Calculated properties

formula; symmetry; system; method; volume [Å³ per atom]
Cu5Sn; No. 12; -; DFT-HSE06; 13.6
LaMgAg2Al; I-4m2; -; DFT-r2SCAN; 22.7
V3Mn2Al; P4mm; -; DFT-r2SCAN; 13.5
AgGaGeS4; I-4; -; SOGGA; 21.5
Sc7Ti2TaN10; No. 12; -; DFT-r2SCAN; 10.8
BaB4O7; No. 155; -; DFT-r2SCAN; 11.6
LiLaRhSb; F-43m; -; DFT-r2SCAN; 20.0
LiCd2GaS4; No. 121; -1.5% biaxial strain parallel to (001); PET-OMat-S (machine-learned potential); 23.0
CuIn6Sb2; No. 189; -; DFT-r2SCAN; 25.5
FrKAt2; R-3m; -; r2SCAN+rVV10; 54.2
C11H12CuMoN2O9P2; No. 2; -; r2SCAN+rVV10; 10.0
AcAgTeO6; No. 149; -; mBEEF; 15.0
Sr3Fe2Ge3O12; No. 230; -; r2SCAN+U; 12.6
Ni3PdSb3; P63mc; -; DFT-r2SCAN; 17.2
MgYAu2; No. 123; -; MS0; 20.0
WSTe; P63mc; -; rev-vdW-DF2; 21.2